{"compound": "Cu2AgAu9", "space_group": "P4/mmm", "method": "DFT (r2SCAN)", "absorptive part of the interband relative permittivity at 0.5 eV": 74, "absorptive part of the interband relative permittivity at 0.75 eV": 19, "absorptive part of the interband relative permittivity at 1 eV": 7.6, "absorptive part of the interband relative permittivity at 1.25 eV": 3.7, "absorptive part of the interband relative permittivity at 1.5 eV": 1.9, "absorptive part of the interband relative permittivity at 2 eV": 3.7}
{"compound": "Y6Ru5Ga", "space_group": "Immm", "method": "DFT (r2SCAN)", "absorptive part of the interband relative permittivity at 0.5 eV": 104, "absorptive part of the interband relative permittivity at 0.75 eV": 64, "absorptive part of the interband relative permittivity at 1 eV": 41, "absorptive part of the interband relative permittivity at 1.25 eV": 24, "absorptive part of the interband relative permittivity at 1.5 eV": 20, "absorptive part of the interband relative permittivity at 2 eV": 13}
{"compound": "SrIr2B2", "space_group": "Fddd", "method": "DFT (r2SCAN)", "absorptive part of the interband relative permittivity at 0.5 eV": 19, "absorptive part of the interband relative permittivity at 0.75 eV": 32, "absorptive part of the interband relative permittivity at 1 eV": 18, "absorptive part of the interband relative permittivity at 1.25 eV": 19, "absorptive part of the interband relative permittivity at 1.5 eV": 16, "absorptive part of the interband relative permittivity at 2 eV": 13}
{"compound": "Ca2Ga2Ge", "space_group": "C2/m", "method": "DFT (r2SCAN)", "absorptive part of the interband relative permittivity at 0.5 eV": 32, "absorptive part of the interband relative permittivity at 0.75 eV": 25, "absorptive part of the interband relative permittivity at 1 eV": 27, "absorptive part of the interband relative permittivity at 1.25 eV": 27, "absorptive part of the interband relative permittivity at 1.5 eV": 25, "absorptive part of the interband relative permittivity at 2 eV": 23}
{"compound": "Cu2RhGe", "space_group": "Fmmm", "method": "DFT (r2SCAN)", "absorptive part of the interband relative permittivity at 0.5 eV": 56, "absorptive part of the interband relative permittivity at 0.75 eV": 32, "absorptive part of the interband relative permittivity at 1 eV": 24, "absorptive part of the interband relative permittivity at 1.25 eV": 24, "absorptive part of the interband relative permittivity at 1.5 eV": 24, "absorptive part of the interband relative permittivity at 2 eV": 20}
{"compound": "ScPtZn", "space_group": "Cmcm", "method": "DFT (r2SCAN)", "absorptive part of the interband relative permittivity at 3 eV": 12, "absorptive part of the interband relative permittivity at 5 eV": 9.2}
{"compound": "Pt15ZnSn4", "space_group": "P4/mmm", "method": "DFT (r2SCAN)", "absorptive part of the interband relative permittivity at 3 eV": 18, "absorptive part of the interband relative permittivity at 5 eV": 7.5}
{"compound": "Zr12In3Al", "space_group": "P4/mmm", "method": "DFT (r2SCAN)", "absorptive part of the interband relative permittivity at 0.5 eV": 68, "absorptive part of the interband relative permittivity at 0.75 eV": 66, "absorptive part of the interband relative permittivity at 1 eV": 50, "absorptive part of the interband relative permittivity at 1.25 eV": 39, "absorptive part of the interband relative permittivity at 1.5 eV": 29, "absorptive part of the interband relative permittivity at 2 eV": 22}
{"compound": "Ca2Ir2Al", "space_group": "C2/c", "method": "DFT (r2SCAN)", "absorptive part of the interband relative permittivity at 3 eV": 13, "absorptive part of the interband relative permittivity at 5 eV": 5.4}
{"compound": "SrCa3GeSi3", "space_group": "Pmm2", "method": "DFT (r2SCAN)", "absorptive part of the interband relative permittivity at 0.5 eV": 8.4, "absorptive part of the interband relative permittivity at 0.75 eV": 8.0, "absorptive part of the interband relative permittivity at 1 eV": 10, "absorptive part of the interband relative permittivity at 1.25 eV": 7.0, "absorptive part of the interband relative permittivity at 1.5 eV": 5.4, "absorptive part of the interband relative permittivity at 2 eV": 8.1}
{"compound": "TiNi6Cu", "space_group": "P4/mmm", "method": "DFT (r2SCAN)", "absorptive part of the interband relative permittivity at 0.5 eV": 63, "absorptive part of the interband relative permittivity at 0.75 eV": 64, "absorptive part of the interband relative permittivity at 1 eV": 52, "absorptive part of the interband relative permittivity at 1.25 eV": 43, "absorptive part of the interband relative permittivity at 1.5 eV": 42, "absorptive part of the interband relative permittivity at 2 eV": 36}
{"compound": "Au3Ga2Bi2", "space_group": "C2/m", "method": "DFT (r2SCAN)", "absorptive part of the interband relative permittivity at 0.5 eV": 58, "absorptive part of the interband relative permittivity at 0.75 eV": 53, "absorptive part of the interband relative permittivity at 1 eV": 60, "absorptive part of the interband relative permittivity at 1.25 eV": 43, "absorptive part of the interband relative permittivity at 1.5 eV": 34, "absorptive part of the interband relative permittivity at 2 eV": 23}
{"compound": "Ta4In", "space_group": "C2/m", "method": "DFT (r2SCAN)", "absorptive part of the interband relative permittivity at 0.5 eV": 80, "absorptive part of the interband relative permittivity at 0.75 eV": 67, "absorptive part of the interband relative permittivity at 1 eV": 47, "absorptive part of the interband relative permittivity at 1.25 eV": 38, "absorptive part of the interband relative permittivity at 1.5 eV": 30, "absorptive part of the interband relative permittivity at 2 eV": 24}
{"compound": "Ba2Ag4SnSb3", "space_group": "P-4m2", "method": "r2SCAN+rVV10", "absorptive part of the interband relative permittivity at 3 eV": 14, "absorptive part of the interband relative permittivity at 5 eV": 6.9}
{"compound": "Mg7Au2", "space_group": "P-3m1", "method": "DFT (r2SCAN)", "absorptive part of the interband relative permittivity at 0.5 eV": 107, "absorptive part of the interband relative permittivity at 0.75 eV": 77, "absorptive part of the interband relative permittivity at 1 eV": 50, "absorptive part of the interband relative permittivity at 1.25 eV": 36, "absorptive part of the interband relative permittivity at 1.5 eV": 25, "absorptive part of the interband relative permittivity at 2 eV": 15}
{"compound": "YPd8Ga4", "space_group": "I4/mmm", "method": "DFT (r2SCAN)", "absorptive part of the interband relative permittivity at 3 eV": 11, "absorptive part of the interband relative permittivity at 5 eV": 5.1}